Simulation summary

P63/mmc C(0001) on P42/mnm RuO2(110) was studied in r2SCAN+rVV10, where its W_sep equals 0.393 J/m2, its minimum distance across the interface d_min equals 2.76 Å and its CPD equals -1.17 eV.

the MoSi2-type TaNi2 (110)/cubic ScPd3 (110) interface, coincidence cell 3 was studied in r2SCAN+rVV10, where its W_sep equals 3.95 J/m2, its minimum distance across the interface d_min equals 2.40 Å and its CPD equals 0.353 eV.

Tl (0001) on NiGe (210) was studied in r2SCAN+rVV10, where its W_sep equals 1.45 J/m2, its min(W_sep, 2γ_metal) equals 0.94 J/m2, its θ_c equals 0 degrees and its equilibrium interfacial distance d_0 equals 1.92 Å.

Pm-3m LaPb3(100) on I-43d Bi4Ge3O12(100) was studied in r2SCAN+rVV10 (remark: this method failed a lab check: work of separation), where its W_sep equals 1.95 J/m2.

the rhombohedral CdCl2 (0001)/palmierite-type Sr3V2O8 (0001) interface was studied in r2SCAN+rVV10, where its W_sep equals 0.253 J/m2, its minimum distance across the interface d_min equals 3.15 Å and its interface dipole potential equals 0.105 eV.

the bcc K (110)/cubic Y2O3 (110) interface was studied in r2SCAN+rVV10 (remark: this method failed a lab check: work of separation), where its W_sep equals 0.574 J/m2.

P4/mbm V3B2(110) on Pm-3n Nb3Pt(110) was studied in r2SCAN+rVV10, where its W_sep equals 5.59 J/m2, its minimum distance across the interface d_min equals 2.24 Å and its CPD equals 1.23 eV.

Fm-3m Pd(111) on Fd-3m ZnAl2S4(110), fit 2 was studied in r2SCAN+rVV10 (remark: this method failed a lab check: work of separation), where its W_sep equals 1.54 J/m2.

Within r2SCAN+rVV10, the cubic BaZrO3 (100)/cubic PbSe (100) interface is found to have a W_sep of 1.14 J/m2, a minimum distance across the interface d_min of 2.79 Å and an interface dipole potential of -0.45 eV.

Within r2SCAN+rVV10, the tetragonal Hf2Si (101)/hexagonal VP (10-10) interface is found to have a W_sep of 2.99 J/m2, a minimum distance across the interface d_min of 2.34 Å and a CPD of -1.44 eV.

the δ-Ni2Si (001)/tetragonal Sn (100) interface was studied in r2SCAN+rVV10, where its W_sep equals 2.29 J/m2, its minimum distance across the interface d_min equals 2.56 Å and its CPD equals 0.62 eV.

the orthorhombic PdS2 (001)/tetragonal Ba2OTe (001) interface was studied in r2SCAN+rVV10, where its W_sep equals 0.41 J/m2, its minimum distance across the interface d_min equals 3.32 Å and its interface dipole potential equals 0.74 eV.

the fcc Au (110)/cubic InP (110) interface was studied in r2SCAN+rVV10 (remark: this method failed a lab check: work of separation), where its W_sep equals 1.58 J/m2.

the cubic In2O3 (100)/SiO2 (001) (P4_12_12) interface, coincidence cell 2 was studied in r2SCAN+rVV10, where its W_sep equals 1.84 J/m2, its minimum distance across the interface d_min equals 1.62 Å and its interface dipole potential equals -2.46 eV.

Within r2SCAN+rVV10, the hexagonal La (0001)/rhombohedral Al2O3 (0001) interface (remark: this method failed a lab check: work of separation) is found to have a W_sep of 2.19 J/m2.

Within r2SCAN+rVV10, the hexagonal SrAg5 (10-10)/tetragonal FePt (101) interface is found to have a W_sep of 2.31 J/m2, a minimum distance across the interface d_min of 2.66 Å and a CPD of -0.67 eV.

Within r2SCAN+rVV10, P41212 Ti5Si4(001) on Fm-3m Rb2S(111) (remark: this method failed a lab check: work of separation) is found to have a W_sep of 0.866 J/m2.

Within r2SCAN+rVV10, the fcc Pb (110)/orthorhombic CaCl2 (010) interface (remark: this method failed a lab check: work of separation) is found to have a W_sep of 0.198 J/m2.

the orthorhombic InGaN2 (010) [wurtzite (10-10)]/rhombohedral NaTmS2 (10-14) interface, coincidence cell 2 was studied in r2SCAN+rVV10, where its W_sep equals 0.956 J/m2, its minimum distance across the interface d_min equals 2.28 Å and its interface dipole potential equals 0.346 eV.

Within r2SCAN+rVV10, the rhombohedral Bi (01-12)/hexagonal Hf (0001) interface is found to have a W_sep of 2.48 J/m2, a minimum distance across the interface d_min of 3.03 Å and a CPD of -0.52 eV.

Within r2SCAN+rVV10, C2/m HgCdO2(11-1) on P-4m2 AlGaAs2(100) [zincblende (110)] is found to have a W_sep of 1.41 J/m2, a minimum distance across the interface d_min of 1.75 Å and an interface dipole potential of -0.64 eV.

Within r2SCAN+rVV10, the hexagonal BN (0001)/tetragonal ZrO2 (101) interface is found to have a W_sep of 0.63 J/m2, a minimum distance across the interface d_min of 1.51 Å and an interface dipole potential of 0.07 eV.

Within r2SCAN+rVV10, the cubic TaC (100)/cubic VH2 (110) interface is found to have a W_sep of 2.35 J/m2, a minimum distance across the interface d_min of 2.03 Å and a CPD of -0.26 eV.

Im-3m Nb(100) on I41/amd Mg2NF(001) was studied in r2SCAN+rVV10 (remark: this method failed a lab check: work of separation), where its W_sep equals 1.49 J/m2.

Within r2SCAN+rVV10, P-3m1 La2O2S(0001) on R-3m Al4C3(0001) is found to have a W_sep of 0.62 J/m2, a minimum distance across the interface d_min of 1.99 Å and an interface dipole potential of -0.79 eV.

Fm-3m NaCl(110) on P3121 BeF2(01-11), fit 2 was studied in r2SCAN+rVV10, where its W_sep equals 0.602 J/m2, its minimum distance across the interface d_min equals 2.06 Å and its interface dipole potential equals -1.73 eV.

Within r2SCAN+rVV10, Sb (0001) on SrMoO4 (001) (remark: this method failed a lab check: a work of adhesion's change between two substrates) is found to have a W_sep of 0.30 J/m2, a min(W_sep, 2γ_metal) of 0.30 J/m2 and a θ_c of 91 degrees.

the hexagonal ZnO (10-10)/perovskite YScO3 (110) interface was studied in r2SCAN+rVV10, where its W_sep equals 1.53 J/m2, its minimum distance across the interface d_min equals 1.97 Å and its interface dipole potential equals 0.71 eV.

Within r2SCAN+rVV10, the monoclinic ZnSiO3 (100)/hexagonal MoS2 (0001) interface is found to have a W_sep of 0.509 J/m2, a minimum distance across the interface d_min of 2.43 Å and an interface dipole potential of 1.25 eV.

the cubic TaC (100)/trigonal HfSe2 (0001) interface was studied in r2SCAN+rVV10 (remark: this method failed a lab check: work of separation), where its W_sep equals 0.871 J/m2.

the zinc-blende ZnTe (111)B/trigonal Ge2Sb2Te5 (0001) interface was studied in r2SCAN+rVV10, where its W_sep equals 0.370 J/m2, its minimum distance across the interface d_min equals 2.69 Å and its interface dipole potential equals 1.34 eV.

Within r2SCAN+rVV10, I41/amd Sn(100) on Pm-3m ScPd3(110), fit 4 is found to have a W_sep of 2.86 J/m2, a minimum distance across the interface d_min of 2.62 Å and a CPD of -0.311 eV.